Computed values

* monoclinic BaAgScTe₃ (P2₁/m, No. 11): r2SCAN+rVV10 average self-force constant of Ag 52 N/m, average self-force constant of Ba 59 N/m, average self-force constant of Sc 85 N/m, average self-force constant of Te 84 N/m
* monoclinic K₃InPu₂S₆ (C2/m, No. 12): DFT-HSE06 calculated minimum direct band gap 2.24 eV